Computed values

* In4Sn3O12 (001) [P-1]/BaMg2Sb2 (0001) [P-3m1]: r2SCAN+rVV10 with HSE06 band edges valence band offset of In4Sn3O12 with respect to BaMg2Sb2 -2.58 eV, conduction band offset of In4Sn3O12 with respect to BaMg2Sb2 -0.96 eV
* ZnNi2O3(O2) (space group C2/m): r2SCAN meta-GGA spectral bandwidth of optical hyperbolicity 0.25 eV, chroma 1, lightness index L* 56, CIELAB a* 1, b* color value (+ yellow, − blue) 1, solar absorptance of a flat surface 70 %
* Nb2OsB2 (space group P4/mnc): r2SCAN meta-GGA rigidity modulus 168 GPa, E-modulus 425 GPa, Poisson's ratio 0.26, D_calc 11.1 g/cm^3, bulk modulus of elasticity 300 GPa, Ranganathan–Ostoja-Starzewski anisotropy index 0.24
* PoSe3(001) (space group Im-3m), 14.7 Å film: HSE06 hybrid DFT (remark: doubtful: it includes the strain energy of another functional's geometry) γ_surf 0.09 J/m2
* Rb2CeNpO6 (space group Fm-3m): r2SCAN meta-GGA energy above hull (E_hull) 45 meV per atom, E_coh 5.65 eV per atom, D_calc 6.57 g/cm^3, SOC-corrected formation energy -2.996 eV per atom
* Sr2Mg3Al (space group R-3m): r2SCAN meta-GGA real part of the dielectric function at 633 nm -12, Im(ε) at 633 nm 11
* Mo3B4 (space group Immm): MACE-MPA-0 (machine-learned potential) (remark: without LO-TO splitting) maximum zone-center phonon frequency (no LO-TO splitting) 731 cm⁻¹
* SrLaCu2Ge2N2 (space group P4mm): r2SCAN meta-GGA D_calc 6.53 g/cm^3, decomposition energy ΔE_d (compound minus competing phases) 11 meV per atom, E_coh 4.56 eV per atom, total DOS at the Fermi energy 0.23 per eV per atom